{"formula": "TlAgHg2Cl6", "sg": "C2/c", "xc": "r2SCAN+rVV10", "mean Bader charge (Tl) [e]": 0.78, "mean Bader charge (Ag) [e]": 0.60, "mean Bader charge (Hg) [e]": 0.90, "mean Bader charge (Cl) [e]": -0.53}
{"formula": "CdSnAsSb", "sg": "Cm", "xc": "r²SCAN", "lattice constant a [Å]": 7.752, "lattice constant b [Å]": 4.476, "lattice constant c [Å]": 7.745, "density [g/cm³]": 5.608, "mean distance to the nearest neighbour [Å]": 2.662, "mean distance from As to its 4 nearest neighbours [Å]": 2.613}
{"formula": "Be2GeSiP4", "sg": "I-4", "case": "evaluated at temperature T = 300 K", "xc": "r²SCAN", "cubic forces at classical thermal displacements percent of harmonic": 14, "four phonon percent of heat carrying phonons scattering": 5, "tunnelling percent of conductivity": 0.00}
{"formula": "Zr5Ge3", "sg": "P63/mcm", "xc": "r2SCAN+rVV10", "mean surface energy of the equilibrium shape [J/m²]": 2.071, "share of the equilibrium shape on its main form of face [%]": 36, "flatness of the equilibrium shape": 1.1, "elongation of the equilibrium shape": 1, "sphericity of the equilibrium shape": 0.96, "formation energy of a 5 nm particle [eV per atom]": -0.580}
{"formula": "Cu2AlBS4", "sg": "I-4", "case": "Al-on-B antisite, Δμ at the growth limit of lowest defect ΔH_f", "xc": "r2SCAN with HSE06 band edges", "formation energy with Fermi level in mid gap [eV]": 0.30}
{"formula": "Ga4As3N", "sg": "P-43m", "xc": "r²SCAN", "shear modulus [GPa]": 52, "Young's modulus [GPa]": 130}
{"formula": "Mg3Ag3AuZn2", "sg": "P-62m", "xc": "r²SCAN", "nearest neighbours (Mg–Au) [Å]": 2.71, "nearest neighbours (Mg–Zn) [Å]": 2.77, "nearest neighbours (Ag–Zn) [Å]": 2.84}
{"formula": "C9H12N2O6", "sg": "P1", "xc": "r2SCAN+rVV10", "energy above hull [meV/atom]": 202, "cohesive energy [eV/atom]": 4.77, "density [g/cm³]": 1.71}
{"formula": "WNi6Al", "sg": "P4/mmm", "xc": "r²SCAN", "resistivity times mean free path along worst axis [×10⁻¹⁶ Ω m²]": 31.6}
{"formula": "YLaIrZn", "sg": "F-43m", "xc": "GGA-PBEsol", "volume [Å³ per atom]": 21.9}
{"formula": "IrSi3As2", "sg": "P1", "case": "evaluated at temperature T = 600 K", "xc": "r²SCAN", "frequency below which heat is carried in 100 nm grains (50%) [cm-1]": 77, "frequency below which heat is carried in 100 nm grains (90%) [cm-1]": 122}
{"formula": "Pb3(PO4)2", "sg": "C2/c", "xc": "r2SCANh", "formation energy [eV per atom]": -2.07, "measured": "formation enthalpy -620.3 kcal/mol (single crystal, 298 K)"}